Compound; Symmetry; Theory; Result
Sc2O2Se; Immm; MACE-MPA-0 (machine-learned potential); unit cell volume (Z = 2) 169.6 Å³
BaSr2Y2Cu2PtO10; #8; r2SCAN+U; "cell volume 495.7 Å³; number of formula units Z 2"
Pa4AmO10; #166; DFT-r2SCAN; "unit cell volume (hexagonal axes) 611.5 Å³; number of atoms in the cell 45; volume per atom 13.59 Å³"
Hf2CO; #166; optB88-vdW; cell volume V (hexagonal axes, 12 atoms) 146.9 Å³